DFT results

| crystal | space group | functional | atomic volume [A^3/atom] |
|---|---|---|---|
| TiNbAu4 | No. 123 | DFT (r2SCAN) | 17.3 |
| PdPtNiGa | No. 129 | DFT-PBEsol | 13.4 |
| CaHfGe2O7 | No. 5 | DFT (r2SCAN) | 13.3 |
| Hf2VRh9 | No. 164 | SevenNet-0 (machine-learned potential) | 14.9 |